DFT results

Formula & Space group & Case & Method & Remark & Result \\
\hline
triclinic Bi14WO24 & P1 & - & HSE & - & calculated least direct gap 3.85 eV; calculated band gap with spin-orbit coupling 3.47 eV; calculated least direct gap with spin-orbit coupling 3.50 eV \\
P6/mmm TaB2(10-12) on Fm-3m LaSe(100) & - & - & r2SCAN+rVV10 & - & work of separation 2.10 J/m²; shortest distance across 2.81 Å; contact potential 1.92 eV \\
(001)-oriented orthorhombic MgB2C2 surface & Pnnm & - & band alignment in G0W0 (on r2SCAN's bands) & - & surface ionisation energy by G0W0 5.51 eV; surface electron affinity by G0W0 3.16 eV \\
monoclinic Na4MnGe2Se6 & C2 & - & r²SCAN & - & mean Bader basin volume (Na) 9.9 Å³; mean Bader basin volume (Mn) 13.5 Å³; mean Bader basin volume (Ge) 16.3 Å³; mean Bader basin volume (Se) 38.1 Å³ \\
Ga0.25Sc0.75TaO4 & P2/c & random alloy & HSE & - & gaps to the conduction edge at other points (near k = (0.12, 0, 0.36)) 5.64 eV; gaps to the conduction edge at other points (near k = (0.36, 0, −0.39)) 5.92 eV; gaps to the conduction edge at other points (near k = (0.29, 0.49, 0.35)) 5.93 eV; gaps to the conduction edge at other points (near k = (0.05, 0.5, 0.34)) 5.95 eV; gaps to the conduction edge at other points (near k = (0.3, 0, 0.18)) 6.05 eV; gaps to the conduction edge at other points (zone-boundary point k = (0, 0.5, 0)) 6.09 eV \\
zircon-type ZrSiO4 (110)/bcc Mo (110) & - & - & r2SCAN+rVV10 & this method missed its lab check & electronic permittivity of the film along the normal 3.83 \\
trigonal Gd2O2S & P-3m1 & fixed Er2O2S cell & r²SCAN & - & net moment 2.80 μB/atom \\
tetragonal LuBi2O4I & P4/mmm & 300 K & r²SCAN & - & median speed (heat carriers along the worst direction) 1.6 km/s; median lifetime (heat carriers along the worst direction) 40 ps \\
ZrNiAs2 & P4/nmm & - & r²SCAN & - & resistivity times mean free path along worst axis 40.4 ×10⁻¹⁶ Ω m² \\
rhombohedral ordered Ca2Mg0.5Zn0.5In & R-3m & - & r²SCAN & - & resistivity times mean free path along worst axis 19.6 ×10⁻¹⁶ Ω m² \\
cubic SrFeO3 & - & - & r2SCAN+U & - & unscreened plasma energy of free electrons 3.44 eV; lowest plasmon 4.37 eV; width of clear window above plasmon 0.00 eV; sunlight absorbed by an opaque piece 64 %; daylight through a 10 nm film 59 %; mean interband ε2 from 800 to 2500 nm 5.4 \\
NpSi3 & P4/mmm & +2.4% biaxial strain in the (001) plane & PET-OMat-S (machine-learned potential) & - & volume 16.6 Å³/atom \\